1. WFeNi$_{2}$ (space group I4/mmm, no. 139): DFT-r2SCAN plasma frequency 4.12 eV, rms Fermi velocity 3.45 ×10⁵ m/s, resistivity times mean free path 11.1 ×10⁻¹⁶ Ω m², lowest plasma frequency 3.86 eV, highest plasma frequency 4.25 eV, resistivity times mean free path along best axis 10.5 ×10⁻¹⁶ Ω m²
2. LiAm$_{2}$O$_{3}$ (space group Immm, no. 71): DFT-r2SCAN plasma frequency 1.23 eV, rms Fermi velocity 1.08 ×10⁵ m/s, resistivity times mean free path 39.1 ×10⁻¹⁶ Ω m², lowest plasma frequency 0.79 eV, highest plasma frequency 1.53 eV, resistivity times mean free path along best axis 27.5 ×10⁻¹⁶ Ω m²
3. U$_{2}$Fe$_{12}$P$_{7}$ (space group P-6, no. 174): DFT-r2SCAN plasma frequency 0.98 eV, rms Fermi velocity 1.15 ×10⁵ m/s, resistivity times mean free path 70.7 ×10⁻¹⁶ Ω m², lowest plasma frequency 0.49 eV, highest plasma frequency 1.54 eV, resistivity times mean free path along best axis 31.4 ×10⁻¹⁶ Ω m²
4. Rh$_{2}$AsTe (space group P4mm, no. 99): r2SCAN+rVV10 plasma frequency 3.61 eV, rms Fermi velocity 5.86 ×10⁵ m/s, resistivity times mean free path 22.8 ×10⁻¹⁶ Ω m², lowest plasma frequency 1.36 eV, highest plasma frequency 4.32 eV, resistivity times mean free path along best axis 16.2 ×10⁻¹⁶ Ω m²
5. Sr2MgIn8 (space group P4/mmm): DFT-r2SCAN plasma frequency 5.36 eV, rms Fermi velocity 8.51 ×10⁵ m/s, resistivity times mean free path 15.4 ×10⁻¹⁶ Ω m², lowest plasma frequency 5.34 eV, highest plasma frequency 5.39 eV, resistivity times mean free path along best axis 14.5 ×10⁻¹⁶ Ω m²
6. Mg$_{3}$Pd$_{4}$In (space group I4/mmm, no. 139): DFT-r2SCAN plasma frequency 7.31 eV, rms Fermi velocity 9.47 ×10⁵ m/s, resistivity times mean free path 8.98 ×10⁻¹⁶ Ω m², lowest plasma frequency 7.27 eV, highest plasma frequency 7.38 eV, resistivity times mean free path along best axis 8.85 ×10⁻¹⁶ Ω m²
7. Pd$_{2}$AgSn$_{8}$ (space group C2/m, no. 12): DFT-r2SCAN plasma frequency 4.71 eV, rms Fermi velocity 7.15 ×10⁵ m/s, resistivity times mean free path 17.2 ×10⁻¹⁶ Ω m², lowest plasma frequency 4.31 eV, highest plasma frequency 5.25 eV, resistivity times mean free path along best axis 14.9 ×10⁻¹⁶ Ω m²
8. ScZr5C6 (space group C2/m): DFT-r2SCAN plasma frequency 4.34 eV, rms Fermi velocity 6.34 ×10⁵ m/s, resistivity times mean free path 17.5 ×10⁻¹⁶ Ω m², lowest plasma frequency 4.25 eV, highest plasma frequency 4.42 eV, resistivity times mean free path along best axis 16.8 ×10⁻¹⁶ Ω m²
9. Mn$_{3}$FeAsP$_{3}$ (space group Pm, no. 6): DFT-r2SCAN plasma frequency 1.53 eV, rms Fermi velocity 1.54 ×10⁵ m/s, resistivity times mean free path 36.8 ×10⁻¹⁶ Ω m², lowest plasma frequency 1.16 eV, highest plasma frequency 1.82 eV, resistivity times mean free path along best axis 27.1 ×10⁻¹⁶ Ω m²
10. Ba2GaSnS5 (space group Cmc21): r2SCAN+rVV10 plasma frequency 1.55 eV, rms Fermi velocity 2.70 ×10⁵ m/s, resistivity times mean free path 61.1 ×10⁻¹⁶ Ω m², lowest plasma frequency 1.13 eV, highest plasma frequency 1.99 eV, resistivity times mean free path along best axis 47.0 ×10⁻¹⁶ Ω m²
11. RhPt$_{3}$ (space group Cmmm, no. 65): DFT-r2SCAN plasma frequency 7.46 eV, rms Fermi velocity 4.78 ×10⁵ m/s, resistivity times mean free path 4.76 ×10⁻¹⁶ Ω m², lowest plasma frequency 7.38 eV, highest plasma frequency 7.57 eV, resistivity times mean free path along best axis 4.51 ×10⁻¹⁶ Ω m²
12. Ba2MgPd4Ge3 (space group P-4m2): DFT-r2SCAN plasma frequency 4.00 eV, rms Fermi velocity 4.76 ×10⁵ m/s, resistivity times mean free path 15.6 ×10⁻¹⁶ Ω m², lowest plasma frequency 3.06 eV, highest plasma frequency 4.40 eV, resistivity times mean free path along best axis 12.9 ×10⁻¹⁶ Ω m²
13. NiIrO$_{4}$ (space group Cmmm, no. 65): r2SCAN+U plasma frequency 1.11 eV, rms Fermi velocity 1.44 ×10⁵ m/s, resistivity times mean free path 65.0 ×10⁻¹⁶ Ω m², lowest plasma frequency 0.79 eV, highest plasma frequency 1.35 eV, resistivity times mean free path along best axis 55.0 ×10⁻¹⁶ Ω m²
14. Eu4AsSe3 (space group I4/mmm): r2SCAN+rVV10 plasma frequency 1.37 eV, rms Fermi velocity 1.33 ×10⁵ m/s, resistivity times mean free path 36.8 ×10⁻¹⁶ Ω m², lowest plasma frequency 1.17 eV, highest plasma frequency 1.46 eV, resistivity times mean free path along best axis 32.5 ×10⁻¹⁶ Ω m²
15. HfNiRhIn (space group F-43m): DFT-r2SCAN plasma frequency 3.07 eV, rms Fermi velocity 3.73 ×10⁵ m/s, resistivity times mean free path 20.7 ×10⁻¹⁶ Ω m²
16. BaPtAs (space group P-6m2, no. 187): r2SCAN+rVV10 plasma frequency 4.46 eV, rms Fermi velocity 5.99 ×10⁵ m/s, resistivity times mean free path 16.9 ×10⁻¹⁶ Ω m², lowest plasma frequency 1.39 eV, highest plasma frequency 5.38 eV, resistivity times mean free path along best axis 12.1 ×10⁻¹⁶ Ω m²
17. BaScNi4P4 (space group P4/mmm): DFT-r2SCAN plasma frequency 3.88 eV, rms Fermi velocity 3.99 ×10⁵ m/s, resistivity times mean free path 13.8 ×10⁻¹⁶ Ω m², lowest plasma frequency 2.86 eV, highest plasma frequency 4.29 eV, resistivity times mean free path along best axis 11.4 ×10⁻¹⁶ Ω m²
18. TaFeB$_{3}$ (space group Cmcm, no. 63): DFT-r2SCAN plasma frequency 3.27 eV, rms Fermi velocity 3.49 ×10⁵ m/s, resistivity times mean free path 17.3 ×10⁻¹⁶ Ω m², lowest plasma frequency 2.76 eV, highest plasma frequency 4.05 eV, resistivity times mean free path along best axis 11.8 ×10⁻¹⁶ Ω m²
19. Ti$_{2}$TaMn$_{2}$ (space group Cmcm, no. 63): DFT-r2SCAN plasma frequency 3.94 eV, rms Fermi velocity 4.07 ×10⁵ m/s, resistivity times mean free path 13.8 ×10⁻¹⁶ Ω m², lowest plasma frequency 2.73 eV, highest plasma frequency 4.63 eV, resistivity times mean free path along best axis 9.32 ×10⁻¹⁶ Ω m²
20. La$_{4}$CoSb$_{2}$ (space group I4/mmm, no. 139): r2SCAN+rVV10 plasma frequency 2.52 eV, rms Fermi velocity 3.26 ×10⁵ m/s, resistivity times mean free path 28.7 ×10⁻¹⁶ Ω m², lowest plasma frequency 2.49 eV, highest plasma frequency 2.57 eV, resistivity times mean free path along best axis 24.6 ×10⁻¹⁶ Ω m²
21. Ca$_{2}$Rh$_{5}$InSi$_{2}$ (space group P4/mbm, no. 127): DFT-r2SCAN plasma frequency 3.05 eV, rms Fermi velocity 3.81 ×10⁵ m/s, resistivity times mean free path 23.2 ×10⁻¹⁶ Ω m², lowest plasma frequency 2.23 eV, highest plasma frequency 4.23 eV, resistivity times mean free path along best axis 11.5 ×10⁻¹⁶ Ω m²
22. SbAs$_{2}$ (space group C2/m, no. 12): r2SCAN+rVV10 plasma frequency 3.31 eV, rms Fermi velocity 9.31 ×10⁵ m/s, resistivity times mean free path 44.0 ×10⁻¹⁶ Ω m², lowest plasma frequency 0.74 eV, highest plasma frequency 5.59 eV, resistivity times mean free path along best axis 15.7 ×10⁻¹⁶ Ω m²
23. Cu$_{4}$AuGe (space group Imma, no. 74): DFT-r2SCAN plasma frequency 6.53 eV, rms Fermi velocity 8.35 ×10⁵ m/s, resistivity times mean free path 10.1 ×10⁻¹⁶ Ω m², lowest plasma frequency 6.23 eV, highest plasma frequency 6.72 eV, resistivity times mean free path along best axis 9.53 ×10⁻¹⁶ Ω m²
24. ZnMnInS$_{4}$ (space group Imma, no. 74): DFT-r2SCAN plasma frequency 1.60 eV, rms Fermi velocity 3.60 ×10⁵ m/s, resistivity times mean free path 71.6 ×10⁻¹⁶ Ω m², lowest plasma frequency 1.38 eV, highest plasma frequency 1.87 eV, resistivity times mean free path along best axis 56.3 ×10⁻¹⁶ Ω m²